{"compound": "TlSn2Br5", "space_group": "Pna21", "method": "HSE06", "assured density-of-states mass of the holes in HSE06 [mₑ]": 1.82}